Simulation summary

PET-MAD-S 1.6 (machine-learned potential) predicts that a P dopant on a C site (P_C) (site 3 of 3) in Hf3Zr2C3N2 (Cm) (1-in-9 replacement) has a substitution energy of 0.72 eV. WC gives Au substituting for Ag in AgBiF5 (C2/c) (1 in 4) (remark: doubtful: it includes the strain energy of another functional's geometry) a substitution energy of 0.98 eV. r2SCAN-L gives an In dopant on an Y site (In_Y) in strontium yttrium oxide (Fd-3m) (1-in-8 replacement) (remark: doubtful: it includes the strain energy of another functional's geometry) a substitution energy of 5.12 eV. r2SCAN+rVV10+SOC predicts that a Pb dopant on an Ir site (Pb_Ir) in A15 Cr3Ir (1-in-8 replacement) has a substitution energy of 2.87 eV. DFT-PBEsol predicts that Sb substituting for Zn (site 2 of 2) in Zn2SiO4 (R-3) (1 in 12) has a substitution energy of 3.57 eV. DFT-r2SCAN predicts that Pb substituting for Ag in a sheet of Ag2HfCl6 (1 in 8) has a substitution energy of 0.59 eV. PET-OMat-S (machine-learned potential) gives a Cd dopant on an Al site (Cd_Al) in WAl12 (Im-3) (1-in-24 replacement) a substitution energy of 0.82 eV. DFT-HSE06 gives a B dopant on a Te site (B_Te) (site 2 of 2) in mitrofanovite Pt3Te4 (1-in-16 replacement) a substitution energy of 2.00 eV. DFT-r2SCAN gives a Cd dopant on a Zn site (Cd_Zn) in ZnIn3AsTe4 (P1) (1-in-4 replacement) a substitution energy of 0.05 eV. DFT-r2SCAN gives Lu substituting for Y (next to 3 As, 2 Bi and 1 Se) in Y4BiAs2Se (P2/m) (1 in 16) a substitution energy of 0.35 eV. mBEEF gives a Nb dopant on a Ta site (Nb_Ta) in TiTaMo2 (P4/mmm) (1-in-8 replacement) (remark: doubtful: it includes the strain energy of another functional's geometry) a substitution energy of 0.09 eV. vdW-DF3-opt2 predicts that an In dopant on a Ge site (In_Ge) in Ag2GeS3 (Cmc21) (1-in-6 replacement) (remark: doubtful: it includes the strain energy of another functional's geometry) has a substitution energy of -0.03 eV. WC gives Pb substituting for Al in Na3AlF6 (P21/c) (1 in 4) (remark: doubtful: it includes the strain energy of another functional's geometry) a substitution energy of 7.56 eV. MACE-MPA-0 (machine-learned potential) gives a Ge dopant on a Sn site (Ge_Sn) in Au7AgIn2Sn2 (C2/m) (1-in-4 replacement) a substitution energy of 0.63 eV. DFT-r2SCAN predicts that Ge substituting for Sb in InAl3P2Sb2 (Cmm2) (1 in 8) has a substitution energy of 0.87 eV. DFT (LDA) predicts that As substituting for N (site 6 of 7) in In4Ga3N7 (Cm) (1 in 21) (remark: doubtful: it includes the strain energy of another functional's geometry) has a substitution energy of 2.27 eV.